Calculated properties

DFT-LDA gives a neutral thallium monovacancy (VTl) in Tl3TaS3Se (space group R3m, No. 160) (32-atom cell, chemical potentials of the pure elements) (remark: doubtful: it includes the strain energy of another functional's geometry) a defect formation energy of 2.0 eV.
r²SCAN predicts that CaCoIr (space group Imma) has a CIELAB lightness L* of 81, an a* (CIELAB colour) of -1, a CIE 1976 b* coordinate of 2 and a CIELAB chroma of 2.
r²SCAN gives MgFe2RuC (space group P4/mmm) a ρ × λ (worst axis) of 32.3 ×10⁻¹⁶ Ω m².
r2SCAN+rVV10 predicts that C9H13ClN2O2 (space group P-1, No. 2) has an elastic modulus c45 of -0.2 GPa, an elastic modulus c46 of 1.0 GPa and an elastic modulus c56 of -0.4 GPa.
r2SCAN+U predicts that RhTiF6 (space group P-1, No. 2) has a bulk modulus K of 25 GPa.
r²SCAN gives YNi2Cu4 (space group I4/mmm, No. 139) a bulk modulus K of 143 GPa.
r²SCAN predicts that In3Ga2As5 (space group R3m, No. 160) (biaxially strained by -1.5% in the (0001) plane) has a lowest ω_opt(Γ) (< 0 if imaginary) of 34.42 cm⁻¹.
r²SCAN gives Sc4Hf (space group Cmmm, No. 65) a calculated SOC-corrected band gap of 0.00 eV.
HSE predicts that SrLaGa2 (space group Amm2, No. 38) (remark: doubtful: it includes the strain energy of another functional's geometry) has an E_form of -0.5 eV/atom.
r2SCAN+rVV10 shifted to the HSE06 gap gives Cs5USe5 (space group C2/m, No. 12) a n(0) of 2.24, an ε_∞ of 5.01, a refractive index at a wavelength of 589 nm of 2.58, a long-wavelength refractive-index anisotropy of 0.102, a birefringence at 589 nm of 0.412 and a threshold energy for direct absorption of 1 per micrometer of 1.83 eV.
r2SCAN+rVV10 gives thallous thiocarbonate (space group C2/c, No. 15) a Tl rms displacement from equilibrium along a, ⟨u_a²⟩^(1/2), at 298 K of 0.195 Å, a u_rms(Tl) along b at 298 K of 0.203 Å, a root mean square atomic displacement (Tl, ∥ c, 298 K) of 0.180 Å, a C rms displacement from equilibrium along a, ⟨u_a²⟩^(1/2), at 298 K of 0.139 Å, a u_rms(C) along b at 298 K of 0.152 Å and a root mean square atomic displacement (C, ∥ c, 298 K) of 0.147 Å.
HSE06 with spin–orbit coupling gives free carriers (electrons) in magnesium tetrahydroaluminate (space group P-3m1, No. 164) a peak relaxation-time-normalized power factor at 300 K of 8.3 ×10¹⁰ W/(m K² s), a peak relaxation-time-normalized power factor at 600 K of 22 ×10¹⁰ W/(m K² s) and a peak relaxation-time-normalized power factor at 900 K of 41 ×10¹⁰ W/(m K² s).
r²SCAN predicts that Hf2TiO6 (space group I4_1/a, No. 88) has a mass density of 8.57 g/cc, an E_hull (compound itself excluded from the hull) of 35 meV/atom and an E_coh of 7.44 eV/atom.
r2SCAN+rVV10 with HSE06 band edges predicts that a SrGeO3(100)/YCuO2(10-10) stack, lattice match 2 has a valence band lineup (SrGeO3 measured from YCuO2) of -2.52 eV and a conduction band lineup (SrGeO3 measured from YCuO2) of -1.18 eV.
r2SCAN shifted to the HSE06 gap gives BaCu2GeS4 (space group I222, No. 23) a n(0) of 2.38, an ε_∞ of 5.68, a refractive index at a wavelength of 589 nm of 2.54, a long-wavelength refractive-index anisotropy of 0.105, a birefringence at 589 nm of 0.141 and a threshold energy for direct absorption of 1 per micrometer of 2.68 eV.
r²SCAN predicts that Ca2Ni4Ge3 (space group Cmce) has a width of the hyperbolic region of 0.00 eV and an absorptive part ε_2 of the interband dielectric function averaged from 800 to 2500 nm of 39.
r²SCAN predicts that MoPt3Zn2 (space group P4/mmm, No. 123) has a calculated band gap of 0.0 eV.
r2SCAN+rVV10 shifted to the HSE06 gap predicts that HgAsBr (space group P2_1/m, No. 11) has a n (λ = 589 nm, E at 7° to a) of 2.47, a refractive index at 589 nm for light polarized along b of 2.89 and a n (λ = 589 nm, E nearly ⊥ ab) of 3.52.
HSE predicts that Sn on C's site next to Sn on C's site in C (space group Fd-3m) (remark: Sn_C–Sn_C(+2) may not be converged; Sn_C–Sn_C(+1) may not be converged) has a trap level E_t − E_v (2+/+) of 1.07 eV and a trap depth E_c − E_t (2+/+) of 4.24 eV.
r²SCAN predicts that GdScGe (space group I4/mmm) has an interband ε_2 at 0.5 eV of 18, an interband ε_2 at 0.75 eV of 16, an interband ε_2 at 1 eV of 14, an interband ε_2 at 1.25 eV of 13, an interband ε_2 at 1.5 eV of 15 and an interband ε_2 at 2 eV of 21.
r2SCAN+rVV10 gives Ca2ZnBi2 (space group Cmc21) an effective electron mass in the a direction of 0.12 mₑ, an effective electron mass in the c direction of 0.73 mₑ and an electron m* (∥ b) of 0.98 mₑ.
r2SCAN with spin–orbit coupling predicts that rhombohedral LZP has a spin-orbit-induced spin splitting in the valence band of 0.00 meV, a valence-band spin-splitting coefficient α of 0.00 eV Å, a CB spin splitting of 0.00 meV and a CB spin-splitting coefficient α of 0.00 eV Å.
r2SCAN+rVV10 gives CuSbTe (space group C2/m, No. 12) an absorption cross section per unit volume of a small sphere in water from 400 to 700 nm of 9.5 μm²/μm³ and an absorption cross section per unit volume of a small sphere in water from 700 to 1350 nm of 1.9 μm²/μm³.
GGA-PBEsol gives FrBe2BO3F2 (space group R32) a lowest ω_opt(Γ) (< 0 if imaginary) of 61.27 cm⁻¹, an average high-frequency dielectric constant of 2.423, a direction-averaged n(0) of 1.556 and a birefringence n_∥ − n_⊥ relative to the optic axis of -0.063.
r²SCAN predicts that VSn2 (space group P6_222, No. 180) has an E_form of 0.1 eV/atom.
r2SCAN+U predicts that Tutton's salt K2Fe(SO4)2·6H2O has an E_form of -1.4 eV/atom.
r2SCAN+rVV10 predicts that MnGaAlSe4 (space group I-4, No. 82) has an elastic modulus c16 of 2.0 GPa.
r2SCAN+rVV10 gives K2CeScTe4 (space group P2/m) an E_form of -1.6 eV/atom.
r2SCAN+rVV10 gives Cu(001) on top of SrMoO4(112) an interface spacing of 1.38 Å.
r²SCAN predicts that Sr2Ir2Cu (space group Immm, No. 71) has a wavelength at the reflectance minimum of 600 nm and a R at the reflectance dip of 43 %.
r2SCAN+U gives Sr2NiTiO6 (space group Fm-3m, No. 225) a nickel 3d occupation number per atom of 7.9, a Ni 3d-band center vs. VBM (occupied states) of -4.42 eV, a titanium 3d occupation number per atom of 2.0, a Ti 3d-band center vs. VBM (occupied states) of -3.47 eV, an oxygen 2p occupation number per atom of 5.0 and an O 2p-band center vs. VBM (occupied states) of -2.41 eV.
GGA-PBEsol predicts that Mg2ZnCdSe4 (space group I-4) has a Debye temperature Θ_D from the average sound velocity of 226.1 K.